formula, space group, case, functional, result
Ba2AgAsTe, P6_3/mmc, "temperature: 300, bands: hse06, carriers: holes, doping: 19", "AMSET without the carriers' screening of phonons (r2SCAN's bands fitted to HSE06's, with spin-orbit coupling)", mobility of holes at 300 K by AMSET 100 cm²/(V s); mobility of holes at 300 K by AMSET along the second-best axis 139 cm²/(V s); share of polar phonons in the pure crystal's scattering of holes at 300 K 97 %; rate at which polar phonons scatter holes in the pure crystal at 300 K 68.9 per ps; mobility with 10¹⁹ holes per cm³ at 300 K by AMSET 57 cm²/(V s); conductivity with 10¹⁹ holes per cm³ at 300 K by AMSET 91 S/cm
ScSnS3, R-3, "temperature: 300, carriers: holes, doping: 19", AMSET in r2SCAN, mobility of holes at 300 K by AMSET 10 cm²/(V s); Seebeck coefficient with 10¹⁹ holes per cm³ at 300 K by AMSET 419 μV/K; peak power factor with holes at 300 K by AMSET 29.3 μW/(cm K²)